First-principles data

HgZnS2 (mercury zinc sulfide) [Pmn21, orthorhombic], point defect H_i; r2SCAN with HSE06 band edges; transition level ε(+/0) measured from the VBM: 1.48 eV; donor ionization energy (+/0): 0.01 eV
LaCsTeCl2 [Cmcm, orthorhombic]; r2SCAN+rVV10; enthalpy of formation: -2.3 eV per atom
Cd3Bi2OF10 [R-3m, rhombohedral]; r2SCAN+rVV10; enthalpy of formation: -2.4 eV per atom
Ba6Sb2PCl3 [C2/m]; r2SCAN+rVV10; mean Ba Bader volume: 30.7 Å3; mean Sb Bader volume: 57.0 Å3; mean P Bader volume: 44.5 Å3; mean Cl Bader volume: 36.9 Å3